Computed values

Q: What does r²SCAN+rVV10 give for HgSe$_4$SiTl$_2$ (space group I-42m, #121)?
A: The volume of the conventional unit cell (16 atoms) is 428.3 Å³ and the volume per atom is 26.77 Å³.

Task: estimate the DFT (LDA) result for AlB2-type B$_2$Nb.
Answer: conventional cell volume (3 atoms) 27.19 Å³

Task: estimate the DFT (PBEsol) result for AuLuOS (space group Cmme, #67).
Answer: cell volume (16 atoms) 265.7 Å³

Q: What does SG4 give for BiHfMg (space group P4/nmm, #129)?
A: The cell volume V is 140.4 Å³ and the number of formula units Z is 2.

Q: What does DFT (LDA) give for Al$_3$GaO$_6$ (space group R3, #146)?
A: The volume of the unit cell (hexagonal axes) is 257.6 Å³ and the number of formula units Z is 3.

Task: estimate the DFT (r2SCAN) result for O$_4$OsTb (space group P2$_1$/c, #14).
Answer: cell volume 293.3 Å³ and number of atoms in the cell 24

Q: What does DFT (r2SCAN) give for Mn5Ni (space group P-62m)?
A: The volume of the unit cell (Z = 1) is 62.09 Å³.

Task: estimate the SevenNet-l3i5 (machine-learned potential) result for BaSrTi2O6 (space group Fm-3m).
Answer: unit cell volume (40 atoms) 508.6 Å³